DFT results

1. NiTmC₂ in Amm2, neutral vacancy on the C sublattice, μ_C at the C-rich limit: r2SCAN meta-GGA unrelaxed defect formation energy 2.17 eV, ΔM_tot (excluding 4f moments) 0.0 Bohr magnetons
2. zero-dimensional perovskite PbCs₄Br₆ in R3̄c, neutral vacancy on the Pb sublattice, μ_Pb at the Pb-rich limit: r2SCAN+rVV10 unrelaxed defect formation energy 5.56 eV, variation of the total magnetic moment 2 Bohr magnetons
3. CrAgF₇ in Pnma, neutral vacancy on the F sublattice, Wyckoff 4c, x = 0.11, y = 0.25, z = 0.64, fluorine-rich: r2SCAN meta-GGA unrelaxed defect formation energy 2.13 eV, variation of the total magnetic moment 1 Bohr magnetons
4. ZnS in P3m1, neutral S vacancy, site 1c at 2/3 1/3 0.38, S-rich: r2SCAN meta-GGA unrelaxed defect formation energy 4.60 eV, variation of the total magnetic moment 0.0 Bohr magnetons
5. YZnPO in R-3m, neutral Zn vacancy, Zn-rich: r2SCAN meta-GGA unrelaxed defect formation energy 2.06 eV, variation of the total magnetic moment 0.0 Bohr magnetons
6. Ba₂SiSe₄ in P2₁/m, neutral vacancy on the Ba sublattice, 2e site (0.3, 0.25, 0.58), under Ba-rich conditions: r2SCAN+rVV10 unrelaxed defect formation energy 7.49 eV
7. RbUO₁₁N₃ in R3̄c, neutral vacancy on the O sublattice, 18e site (0.44, 0, 0.25), under O-rich conditions: r2SCAN meta-GGA unrelaxed defect formation energy 1.31 eV, variation of the total magnetic moment 0.0 Bohr magnetons
8. TaAlSr₄O₈ in Cmmm, neutral vacancy on the O sublattice, 4i site at (0, 0.16, 0), O-rich conditions: r2SCAN meta-GGA unrelaxed defect formation energy 6.84 eV, variation of the total magnetic moment 0.0 Bohr magnetons
9. GaVCo₂ in Fm3̄m, neutral vacancy on the Ga sublattice, μ_Ga at the Ga-rich limit: r2SCAN meta-GGA unrelaxed defect formation energy 3.84 eV
10. Cu3Au-type InPt₃, neutral vacancy on the Pt sublattice, μ_Pt at the Pt-rich limit: r2SCAN meta-GGA unrelaxed defect formation energy 1.35 eV, variation of the total magnetic moment 0.0 Bohr magnetons
11. V₄P₃ in Cmcm, neutral vacancy on the P sublattice, Wyckoff 4c, x = 0, y = 0.7, z = 0.25, phosphorus-rich: r2SCAN meta-GGA unrelaxed defect formation energy 3.18 eV, variation of the total magnetic moment 0.6 Bohr magnetons
12. ilmenite SnZnO₃, neutral vacancy on the O sublattice, μ_O at the O-rich limit: r2SCAN meta-GGA unrelaxed defect formation energy 4.60 eV, variation of the total magnetic moment 0.0 Bohr magnetons